First-principles data

Calculations on CrP (Pnma) with r2SCAN yield a shear modulus μ of 93 GPa and an elastic modulus of 205 GPa. With r2SCAN, we obtain for BiSc3 (I4/mmm) a shear modulus μ of 38.9 GPa, an elastic modulus of 97.1 GPa, a Poisson ratio (ν) of 0.25, a ρ of 5.95 g cm⁻³, a K of 64.0 GPa and an elastic anisotropy (universal index) of 1.6. Calculations on GaTiMg2 (P4/mmm) with r2SCAN yield a shear modulus μ of 51.9 GPa, an elastic modulus of 125 GPa, a Poisson ratio (ν) of 0.20, a ρ of 3.84 g cm⁻³, a K of 70.5 GPa and an elastic anisotropy (universal index) of 0.42. With r2SCAN+rVV10, we obtain for SrYCuS3 (Pnma) a shear modulus μ of 35 GPa and an elastic modulus of 89 GPa. Calculations on SnHgRb2Te4 (I-42m) with r2SCAN yield a shear modulus μ of 10 GPa and an elastic modulus of 24 GPa. Calculations on Bi3PbPt4HfY3 (P-4m2) with r2SCAN yield a shear modulus μ of 48 GPa and an elastic modulus of 126 GPa. With r2SCAN, we obtain for GaCu2Ca2 (Immm) a shear modulus μ of 28.7 GPa, an elastic modulus of 73.4 GPa, a Poisson ratio (ν) of 0.28, a ρ of 4.49 g cm⁻³, a K of 54.2 GPa and an elastic anisotropy (universal index) of 0.82. Calculations on Nb3GaBa4O12 (Im-3m) with r2SCAN yield a shear modulus μ of 90.1 GPa, an elastic modulus of 231 GPa, a Poisson ratio (ν) of 0.28, a ρ of 6.69 g cm⁻³, a K of 175 GPa and an elastic anisotropy (universal index) of 0.06. Calculations on AuNi4Tb (F-43m) with r2SCAN yield a shear modulus μ of 70.6 GPa, an elastic modulus of 185 GPa, a Poisson ratio (ν) of 0.31, a ρ of 11.8 g cm⁻³, a K of 161 GPa and an elastic anisotropy (universal index) of 0.04. Calculations on SnSr2BaSe4 (Imma) with r2SCAN+rVV10 yield a shear modulus μ of 26.6 GPa, an elastic modulus of 67.0 GPa, a Poisson ratio (ν) of 0.26, a ρ of 4.98 g cm⁻³, a K of 46.7 GPa and an elastic anisotropy (universal index) of 1.3. Calculations on LaNiO3 (R-3c) with r2SCAN yield a shear modulus μ of 80 GPa and an elastic modulus of 209 GPa. With r2SCAN+rVV10, we obtain for V7Te12 (C2/m) a shear modulus μ of 22.7 GPa, an elastic modulus of 57.5 GPa, a Poisson ratio (ν) of 0.27, a ρ of 6.56 g cm⁻³, a K of 40.1 GPa and an elastic anisotropy (universal index) of 0.68.